First-principles data

polar orthorhombic HfO2, Au_i diffusion, q=-1 by DFT-HSE06 (remark: In r2SCAN a form with the displaced host atom further from the guest, or the host further rearranged, lies up to 0.1 eV below the lowest compact form) -> Em along [0 0 1] 1.30 eV
Y3Al5O12 (space group Ia-3d), La migration by the interstitial mechanism, garnet, charge +3 by DFT-r2SCAN (remark: r2SCAN's barrier changed by -0.34 eV from the smaller supercell to the larger, so it may not be converged in the cell's size; In r2SCAN a form with the displaced host atom further from the guest, or the host further rearranged, lies up to 0.4 eV below the lowest compact form) -> 3D migration barrier 1.79 eV
YF3, Li migration by the interstitial mechanism, orthorhombic, charge +1 by RPA+ on HSE06's orbitals (remark: this method missed its lab check) -> Em along [0 1 0] 1.13 eV
rhombohedral YOF, Zr_i diffusion, q=+4 by DFT-r2SCAN (remark: In r2SCAN the search met a form with two or more host atoms on other elements' sites, 3.4 eV under the path's top; The lowest form's or the saddle's largest moves, in the smaller cell and then in HSE06, add up to over 0.8 Å, so HSE06's value is less sure) -> migration barrier in the (0 0 1) plane 3.56 eV, upper bound on the 3D migration barrier 4.89 eV
bixbyite Sc2O3, Pd_i diffusion, q=+2, unpaired electrons: 2 by DFT-HSE06 (remark: If the spin changes on the way, to 0 unpaired electrons, the barrier in r2SCAN could be as low as 1.37 eV; If the spin changes on the way, to 0 unpaired electrons, the barrier in HSE06 could be as low as 1.28 eV) -> 3D migration barrier 2.07 eV
tetragonal BaMoO4, Ba_i diffusion, ion charge: 2, path: the easiest by HSE06 on a learned potential's paths -> migration barrier Em 0.16 eV
rock-salt MgO, oxygen-vacancy-assisted migration of oxygen-site nitrogen, q=-1 by CCSD(T) embedded in RPA+ (remark: The region's orbitals weren't clearly set apart from the rest in both structures, so the two regions may not be alike; The program warned of embedding_orbital_count_uncertain; this method missed its lab check) -> 3D migration barrier 5.36 eV
bixbyite In2O3, Al_i diffusion, q=+3 by DFT-HSE06 -> 3D migration barrier 1.75 eV
perovskite LaInO3, vacancy-mediated oxygen self-diffusion, ion charge: -2, path: the easiest by HSE06 on a learned potential's paths -> migration barrier Em 0.47 eV
3C-SiC, Cr_i diffusion, q=+1, unpaired electrons: 5 by DFT-r2SCAN -> 3D migration barrier 3.04 eV
zinc-blende GaSb, N_i diffusion, q=0, unpaired electrons: 1 by CCSD(T) embedded in RPA+ (remark: The search reached its limit of time before it had tried every likely hop, so a lower path is likelier than usual; The final single points moved r2SCAN's barrier by +0.23 eV, so it depends on the k-points, or on which electronic state a run finds; The program warned of lost_moment; The region's orbitals weren't clearly set apart from the rest in both structures, so the two regions may not be alike; The program warned of embedding_orbital_count_uncertain and lost_moment) -> 3D migration barrier 0.68 eV
M'-LuTaO4 (space group P2/c), O migration by the vacancy mechanism, charge: -2, path: the easiest by r2SCAN on a learned potential's paths -> migration barrier Em 1.08 eV
η-Ta2N3, N_i diffusion, path: the easiest by r2SCAN on a learned potential's paths -> migration barrier Em 0.97 eV
bulk 2H-MoS2, N_i diffusion, q=0, unpaired electrons: 1 by DFT-HSE06 -> migration barrier in the (0 0 1) plane 2.30 eV
wurtzite BeO, beryllium-vacancy-assisted migration of beryllium-site zinc, q=-2 by DFT-r2SCAN -> migration barrier in the (0 0 1) plane 1.72 eV, energy of the highest-lying transition state in which the impurity atom moves 0.75 eV, upper bound on the 3D migration barrier 1.77 eV
Al2O3, Ag migration by the interstitial mechanism, corundum, charge +2, unpaired electrons: 1 by RPA+ on r2SCAN's orbitals (remark: this method missed its lab check) -> 3D migration barrier 2.13 eV